Ca2TeCl2 (R-3m) by r²SCAN+rVV10 => conventional cell volume (hexagonal axes) 441.0 Å³, number of atoms in the cell 15, volume per atom 29.40 Å³
Ba2Au3Zn (Pmm2) by r2SCAN meta-GGA => volume of the unit cell 169.3 Å³, number of formula units Z 1
VMnFeGe (F-43m) by r2SCAN meta-GGA => unit cell volume (16 atoms) 182.7 Å³
Sr2YScAg4Zn4 (C2/m) by r2SCAN meta-GGA => unit cell volume 547.5 Å³, number of atoms in the cell 24
CoTcF6 (R-3) by r²SCAN+U => unit cell volume (hexagonal axes) 313.7 Å³, number of formula units Z 3
GaAl2PSb2 (Cm) by DFT-LDA => unit cell volume (12 atoms) 301.2 Å³
Ba3Mg6CuAg2In3 (Fmm2) by DFT (PBEsol) => conventional cell volume (60 atoms) 1613 Å³, volume per atom 26.88 Å³
Cd7HgSe8 (Cm) by Stillinger-Weber (force field) => unit cell volume 887.6 Å³, number of formula units Z 2
Zr3Ni3Sb4 (I-43d) by r²SCAN+rVV10 => conventional cell volume 744.0 Å³, number of atoms in the cell 40, volume per atom 18.60 Å³
orthorhombic GdScO3 by r2SCAN meta-GGA => unit-cell volume (Z = 4) 250.0 Å³
HfIrAuIn (F-43m) by rSCAN => conventional cell volume (Z = 4) 289.3 Å³
SrAgAl2Si (Imm2) by r²SCAN+SOC => unit cell volume 208.0 Å³, number of atoms in the cell 10
anatase TiO2 by DFT (PBEsol) => unit-cell volume (12 atoms) 136.0 Å³
RbPt4Sn12 (Im-3) by r2SCAN meta-GGA => unit cell volume 861.9 Å³, number of atoms in the cell 34
BCT-ZnO by MACE-MPA-0 (machine-learned potential) => volume of the conventional unit cell 104.3 Å³, number of formula units Z 4
K3Ni2IO9 (P6_3/mmc) by r²SCAN+U => unit cell volume 435.9 Å³, number of formula units Z 2
WRu3Al2 (P4/mmm) by DFT (PBEsol) => cell volume (6 atoms) 82.03 Å³
NaSb (P2_1/c) by OFR2 => cell volume V (16 atoms) 456.3 Å³
Ti2TaMn3 (P4/mmm) by r2SCAN meta-GGA => unit cell volume (6 atoms) 80.58 Å³
InGa2BAs4 (R3m) by HSE06 hybrid DFT => unit cell volume (hexagonal axes, 24 atoms) 525.6 Å³
orthorhombic BaF2 (Pnma) by r2SCAN meta-GGA => unit cell volume 214.5 Å³, number of formula units Z 4
Ga2ScInN4 (P2/m) by MACE-MPA-0 (machine-learned potential) => conventional cell volume 87.79 Å³, number of formula units Z 1, volume per atom 10.97 Å³
MoWP2O8F2 (P-1) by PET-OMat-S (machine-learned potential) => cell volume (14 atoms) 198.1 Å³, volume per atom 14.15 Å³
FeVAs2O8F2 (P-1) by PET-OMat-S (machine-learned potential) => conventional cell volume (Z = 1) 184.8 Å³
La2OsI2 (P-3m1) by DFT (PBE) => cell volume (5 atoms) 191.4 Å³
Ba3Ga8Sn3 (C2/m) by r2SCAN meta-GGA => cell volume 711.2 Å³, number of atoms in the cell 28
CdHgZnTe3 (Cc) by PET-OMat-S (machine-learned potential) => unit cell volume 818.4 Å³, number of formula units Z 4
RuFe3Si4 (R3) by PET-OMat-S (machine-learned potential) => volume of the conventional unit cell (hexagonal axes) 278.8 Å³, number of atoms in the cell 24
Pt5PdSi3 (Amm2) by PET-OMat-S (machine-learned potential) => cell volume 265.9 Å³, number of atoms in the cell 18
AgPb (Pm-3m) by r2SCAN meta-GGA => cell volume V (2 atoms) 47.70 Å³
ScMoV4 (F-43m) by PET-OMAD-S (machine-learned potential) => volume of the conventional unit cell 349.9 Å³, number of formula units Z 4
Li2MnGe2 (Imma) by DFT (PBE) => unit cell volume (20 atoms) 324.4 Å³, volume per atom 16.22 Å³